With r²SCAN, we obtain for SrAu2Sn2 [C2/m] a unit-cell volume (10 atoms) of 255.3 Å³ and a volume per atom of 25.53 Å³.

With PBEsol, we obtain for Cu3Ni3In2Sb2 [Pmm2] a unit-cell volume of 159.4 Å³, a number of atoms in the cell of 10 and a volume per atom of 15.94 Å³.

Calculations on K3Ag2CdBr9 [P-3m1] with r²SCAN+rVV10 yield a unit-cell volume of 460.7 Å³, a number of formula units Z of 1 and a volume per atom of 30.71 Å³.

With r²SCAN+rVV10, we obtain for Bi2O2(SO4) [C2/c] a unit-cell volume (36 atoms) of 464.8 Å³ and a volume per atom of 12.91 Å³.